At the r2SCAN with spin–orbit coupling level, Sr₄Sn₄O₁₁ in #6 (remark: The undoped crystal's own electrons and holes change the coefficient by 10 μV/K or more up to 10¹⁹ per cm³ at 600 K and up to 10²⁰ at 900 K, and the second set's often at heavier doping and lower temperature too. Those values, of which some even have their sign reversed, hang on the gap, and on giving electrons and holes the same relaxation time. r2SCAN usually makes a gap too narrow. HSE06 gives these bands a gap of 0.64 eV) shows an intrinsic conductivity per unit relaxation time (σ/τ) at room temperature of 0.0044 ×10¹⁸ per Ω m s, an intrinsic conductivity per unit relaxation time (σ/τ) at T = 600 K of 0.23 ×10¹⁸ per Ω m s and an intrinsic conductivity per unit relaxation time (σ/τ) at T = 900 K of 1.0 ×10¹⁸ per Ω m s.
According to r2SCAN with spin–orbit coupling, BiSb₃S₆ in #11 (remark: The undoped crystal's own electrons and holes change the coefficient by 10 μV/K or more up to 10¹⁹ per cm³ at 900 K, and the second set's often at heavier doping and lower temperature too. Those values hang on the gap, and on giving electrons and holes the same relaxation time. r2SCAN usually makes a gap too narrow. HSE06 gives these bands a gap of 1.24 eV) has an intrinsic conductivity per unit relaxation time (σ/τ) at T = 600 K of 0.0012 ×10¹⁸ per Ω m s and an intrinsic conductivity per unit relaxation time (σ/τ) at T = 900 K of 0.032 ×10¹⁸ per Ω m s.
According to r2SCAN with spin–orbit coupling, ZnGa₂Te₃Se in #1 has an electrical conductivity per relaxation time σ/τ of the undoped material in its most conductive direction at 600 K of 3.6e-05 ×10¹⁸ per Ω m s, an electrical conductivity per relaxation time σ/τ of the undoped material in its most conductive direction at 900 K of 0.0036 ×10¹⁸ per Ω m s, a relaxation-time-normalized conductivity at 600 K (undoped, second-highest principal value) of 3e-05 ×10¹⁸ per Ω m s, a relaxation-time-normalized conductivity at 900 K (undoped, second-highest principal value) of 0.0030 ×10¹⁸ per Ω m s, an intrinsic conductivity per relaxation time σ/τ at 600 K along the least conductive axis of 1.2e-05 ×10¹⁸ per Ω m s and an intrinsic conductivity per relaxation time σ/τ at 900 K along the least conductive axis of 0.0014 ×10¹⁸ per Ω m s.
According to HSE06 hybrid DFT, holmium pentaphosphide in #11 has an intrinsic conductivity per unit relaxation time (σ/τ) at room temperature of 3.4e-06 ×10¹⁸ per Ω m s, an intrinsic conductivity per unit relaxation time (σ/τ) at T = 600 K of 0.0061 ×10¹⁸ per Ω m s and an intrinsic conductivity per unit relaxation time (σ/τ) at T = 900 K of 0.099 ×10¹⁸ per Ω m s.